At the r2SCAN+rVV10 level, BiSeCl (space group Pnma) shows a lowest optical vibration of 14 cm⁻¹ and a highest vibration at Γ, with the longitudinal shift of 231 cm⁻¹.